DFT results

Within r²SCAN, the (100) facet of tetragonal Mn2YbGe2 (I4/mmm, No. 139) (7.8 Å thick film) (remark: doubtful) is found to have a workfunction of 3.98 eV.
monoclinic GaInF4 (C2/c, No. 15) was studied in r²SCAN, where its formation energy relative to the convex hull equals 31 meV atom⁻¹, its E_coh per atom equals 3.99 eV/atom and its calculated density equals 4.62 g cm⁻³.
Experimentally, La2(SO4)3 (C2/c) has a density of 3.6 g/cm³ (given as specific gravity). monoclinic lanthanum(III) sulfate (C2/c, No. 15) was studied in r²SCAN, where its formation energy relative to the convex hull equals 0.0 meV atom⁻¹, its E_coh per atom equals 5.33 eV/atom and its calculated density equals 3.74 g cm⁻³.
Within r²SCAN, triclinic Mo4Sm2O15 (P-1, No. 2) is found to have an effective hole mass 17° away from the [10−1] direction of 16 m_0 and an effective hole mass 7° away from the [101] direction of 46 m_0.
ZrO2(100) (P4_2/nmc)/BiOF(001) (P4/nmm), coincidence cell 2 was studied in r²SCAN+rVV10, where its work of interfacial separation equals 0.773 J m⁻², its d_min (film–substrate) equals 2.26 angstrom and its interface dipole equals 0.814 eV.
Within r²SCAN with HSE06 band edges, a N-site vacancy (V_N) in gamma-tantalum oxide nitride (4i site at (0.05, 0, 0.86)) (remark: further charges may be stable) is found to have a full width at half maximum of the emission band at 300 K for hole capture at charge +1 of 0.56 eV.
K2NiO2 (I4/mmm) was studied in r²SCAN+U, where its average net Bader charge per K atom equals 0.83 e, its average net Bader charge per Ni atom equals 0.75 e and its average net Bader charge per O atom equals -1.20 e.
monoclinic RhSbS4 (C2/m, No. 12) (for T = 300 K) was studied in r²SCAN+rVV10, where its median v_g (heat carriers, lowest-κ direction) equals 1.5 km s⁻¹ and its median lifetime of heat-carrying phonons along the direction of lowest thermal conductivity equals 87 ps.
monoclinic Cd5MgCl12 (C2/m, No. 12) was studied in r²SCAN+rVV10, where its formation energy relative to the convex hull equals 4 meV atom⁻¹, its E_coh per atom equals 2.90 eV/atom and its calculated density equals 3.85 g cm⁻³.
CsFeSbF6 (P1) was studied in r²SCAN+U, where its formation energy relative to the convex hull equals 82 meV atom⁻¹, its calculated density equals 4.14 g cm⁻³ and its formation energy with SOC equals -2.598 eV/atom.
Within r²SCAN, orthorhombic AlRhTm (Pnma, No. 62) is found to have a hyperbolic window width of 0.00 eV and a ⟨ε_2^inter⟩ (800–2500 nm) of 37.
Within r²SCAN+U, the (11-20) surface of rhombohedral BiFeO3 (R3c) (ending in O over O and O) is found to have a calculated surface gap of 2.17 eV.